First-principles data

r2SCAN predicts that Lu2MnS4 (Fd-3m) has a m_e* of 0.57 m₀. DD-RSH-CAM predicts that an interstitial hydrogen atom in RhTe₆I₃ (R3̄c) (remark: further charges may be stable) has a charge-state transition level (+/-) referenced to the VBM of 1.09 eV and a charge-state transition level (+/-) under the CBM of 0.37 eV. r2SCAN+rVV10 with HSE06 band edges gives Pnnm In4Se3(010) on Pc Ag2ZnSiS4(010) a valence-band edge of In₄Se₃ above that of Ag₂ZnSiS₄ of 1.32 eV and a conduction-band edge of In₄Se₃ above that of Ag₂ZnSiS₄ of -1.04 eV. PET-MAD-S 1.6 (machine-learned potential) gives Mo2CSi (Imm2) (remark: without LO-TO splitting) a highest-frequency Γ mode without LO–TO splitting of 588 cm⁻¹. HSE06 predicts that Ta₂SeS₂ (P2₁/m) has a theoretical band gap of 0.00 eV. an estimate of Ce³⁺'s light (r2SCAN+U ΔSCF and a learned potential's force constants, scaled to measurement) gives CaAl₂O₄ (monocalcium aluminate) (P2₁/m) an estimated photon energy of 5d → 4f emission from trivalent cerium of 3.14 eV. r2SCAN gives intermetallic Ti₅CrRu₆ (Immm) a partial DOS of Ti 3d states at E_F per eV and Ti atom of 0.26, a partial DOS of Cr 3d states at E_F per eV and Cr atom of 0.98 and a partial DOS of Ru 4d states at E_F per eV and Ru atom of 0.21. HSE06 predicts that intermetallic LaCoNiGa₅ (Imm2) has a volume per atom of 16.9 A^3/atom. r2SCAN gives LaInAs₂O₈ (I4̄) an average net Bader charge per La atom of 2.27 e, an average net Bader charge per In atom of 2.10 e, an average net Bader charge per As atom of 2.84 e and an average net Bader charge per O atom of -1.26 e. r2SCAN gives interstitial H in HfO2 (Pca21) a metastable charge-state transition level (+/0) referenced to the VBM of 4.60 eV and a metastable charge-state transition level (0/-) referenced to the VBM of 1.87 eV. r2SCAN+rVV10 predicts that RbGe₂SiP₃ (Pmc2₁) has a m_e* of 0.43 m₀. r2SCAN+rVV10 predicts that a Pnnm CrB₄(001)/F4̄3m GaSb(110) junction (remark: this method failed a lab check: work of separation) has a work of separation (WoS) of 1.79 J m-2. PBEsol gives InTlP₂Se₆ (P1̄) a ΔH_f of -0.26 eV/atom. PBEsol predicts that AgAlS₂ (silver aluminum sulfide) (P3m1) has a median energy of optical transitions of 5.360 eV. r2SCAN predicts that ZnRb₂Cl₂F₂ (I4/mmm) has a volume per atom of 21.6 A^3/atom. r2SCAN gives intermetallic La₃Ag₅Al₆ (Pmmn) a number of electrons in occupied 3p states per Al atom of 2.3 and a band center ε_3p − E_F of occupied Al states of -2.57 eV. r2SCAN + SOC gives p-type transport in strontium copper indium sulfide SrCuInS₃ (P2₁/m) (remark: The undoped crystal's own electrons and holes change the coefficient by 10 μV/K or more up to 10¹⁸ per cm³ at 900 K, and the second set's often at heavier doping and lower temperature too. Those values hang on the gap, and on giving electrons and holes the same relaxation time. r2SCAN usually makes a gap too narrow. HSE06 gives these bands a gap of 1.67 eV) a Seebeck coefficient at 600 K and a carrier concentration of 1e+18 cm⁻³ of 679 μV/K, a Seebeck coefficient at 600 K and a carrier concentration of 1e+19 cm⁻³ of 481 μV/K, a Seebeck coefficient at 600 K and a carrier concentration of 1e+20 cm⁻³ of 281 μV/K and a Seebeck coefficient at 600 K and a carrier concentration of 1e+21 cm⁻³ of 65 μV/K. r2SCAN gives fluorite-type lead fluoride a max. phonon frequency of 331 cm⁻¹, a frequency of the uppermost LO branch as q → 0 of 327 cm⁻¹, a mean phonon frequency of 150 cm⁻¹, a first-moment Debye temperature of 289 K, a widest phononic band gap of 48 cm⁻¹ and a ZPE of 28.0 meV per atom. Experimentally, it has a zone-centre LO phonon of 340 cm⁻¹ (fluorite, 100 K) and a Debye temperature of 218 K (β). r2SCAN+rVV10 gives the barium strontium calcium sulfide Ba₃SrCa₂S₆ (C2/m) a modulus of rigidity of 31.4 GPa, a tensile modulus of 78.5 GPa, a Poisson ratio (ν) of 0.25, a density of 3.78 g/cc, an inverse volume compressibility of 52.0 GPa and a universal elastic anisotropy index of 0.66. PBEsol predicts that the (110) surface of Ta2MoMn (P4/mmm) (11.0 Å film) has a surface energy of 2.99 J m-2. r2SCAN gives intermetallic Zr₂Co₃Sn₂ (R3m) a ⟨V_Bader⟩(Zr) of 14.3 Å³, a ⟨V_Bader⟩(Co) of 15.4 Å³ and a ⟨V_Bader⟩(Sn) of 21.8 Å³. r2SCAN predicts that YCo2BP (I4mm) has a V_zz(B) of 1.43 ×10²¹ V/m², an electric field gradient asymmetry η at the boron nucleus of 0.00, a size of the B NMR quadrupolar coupling C_Q of 1.40 MHz, a frequency of the uppermost B NQR line of 0.701 MHz, a V_zz(P) of 2.04 ×10²¹ V/m² and an electric field gradient asymmetry η at the phosphorus nucleus of 0.00. r2SCAN gives intermetallic Co₂NiPt₃ (Cmmm) a shortest Ni–Pt bond length of 2.63 angstrom and a shortest Co–Pt bond length of 2.64 angstrom. PBE0 gives Mg on Si's site next to Zr on Si's site in alpha-quartz SiO2 (P3221) (remark: Mg_Si–Zr_Si(0) has rearranged away from the named sites; the host may rearrange around Mg_Si–Zr_Si(0); the host may rearrange around Mg_Si(0)) a binding energy for Mg_Si× + Zr_Si× → (Mg_Si-Zr_Si)× (> 0 is attractive) of 2.07 eV. r2SCAN predicts that intermetallic Hf₂Ru (P4/mmm) has a volume per atom of 18.6 A^3/atom. r2SCAN predicts that SmIrSi3 (I4mm) has a partial DOS of Sm 5d states at E_F per eV and Sm atom of 0.25, a partial DOS of Ir 5d states at E_F per eV and Ir atom of 0.24 and a partial DOS of Si 3p states at E_F per eV and Si atom of 0.20. r2SCAN+rVV10 gives the cesium indium neptunium selenide CsInNpSe₃ (P2₁/m) a shortest In–Se bond length of 2.68 angstrom, a shortest Np–Se bond length of 2.88 angstrom and a shortest Cs–Se bond length of 3.61 angstrom. r2SCAN gives Y5MgRu4 (P4/mmm) a volume per atom of 21.4 A^3/atom. r2SCAN predicts that Hf₄C₂SbAs (P6̄m2) has a hyperbolic bandwidth of 0.00 eV and a mean imaginary part of the interband dielectric function from 800 to 2500 nm of 36. r2SCAN+rVV10 predicts that Ba2RhSb (Amm2) has a wavelength of the reflectance dip of 410 nm and a reflectivity at the dip of 33 %. HSE06 + SOC predicts that free carriers (electrons) in ZnSr₂SbP (P2₁/m) has a Seebeck coefficient at 600 K and a carrier concentration of 1e+18 cm⁻³ of -644 μV/K, a Seebeck coefficient at 600 K and a carrier concentration of 1e+19 cm⁻³ of -447 μV/K, a Seebeck coefficient at 600 K and a carrier concentration of 1e+20 cm⁻³ of -252 μV/K and a Seebeck coefficient at 600 K and a carrier concentration of 1e+21 cm⁻³ of -87 μV/K. r2SCAN with HSE06 band edges predicts that O vacancy in SrLaGa3O7 (Cmm2) (site 4d at 0.15 0 0.81) (remark: further charges may be stable) has an emission bandwidth at 300 K for hole capture by a center of charge 0 of 0.64 eV.